Simulation summary

Calculations on Ba2VSi2O8 (P4bm, #100) with r2SCAN+U yield a bulk modulus K of 90 GPa.
With r2SCAN+rVV10, we obtain for Cs2NaAs (P6_3/mmc, #194) a bulk modulus K of 14 GPa.
Calculations on Ag3Ti2S6 (R-3, #148) with r2SCAN+rVV10 yield a bulk modulus K of 54 GPa.
With DFT (PBEsol), we obtain for RbInS2 (R-3m) a bulk modulus K of 48 GPa.